DFT results

We ran DFT (r2SCAN) on ordered Ba2InTe0.5Se3.5 (P1, no. 1) (remark: doubtful: the cell and its end members may not have kept one structure) and found that its formation energy referenced to the P21/m phases of Ba2InTe4 and Ba2InSe4 is -6.462 meV per atom.